[r2SCAN+rVV10] monoclinic germanium antimonide (space group C2/m): calculated change in the smallest direct energy gap per unit volumetric strain = 2.00 eV, bulk modulus (K) = 23.1 GPa
[r2SCAN+rVV10] tetragonal CuGa₄AlTe₈ (space group P4̄2m): calculated change in the smallest direct energy gap per unit volumetric strain = 2.87 eV, bulk modulus (K) = 39.0 GPa